Calculated properties

With r²SCAN, we obtain for the (110) surface of CsSbF4 [Pbam] (ending in Cs over F) an outward displacement of the outermost Cs atoms relative to the slab centre of -0.29 Å. Calculations on a (100)-oriented surface of ScNbIr2Sb2 [Pmn2_1, No. 31] (ScNbIr2Sb2 termination above ScNbIr2Sb2) with r²SCAN yield an outward displacement of the outermost Sc atoms relative to the slab centre of -0.02 Å, an outward displacement of the outermost Nb atoms relative to the slab centre of -0.17 Å, an outward displacement of the outermost Ir atoms relative to the slab centre of -0.19 Å and an outward displacement of the outermost Sb atoms relative to the slab centre of 0.17 Å.